First-principles data

We ran HISS on Cu₄Zr₂Se₃S₃ (Cm) and found that its unit-cell volume is 490.6 Å³ and its number of formula units Z is 2.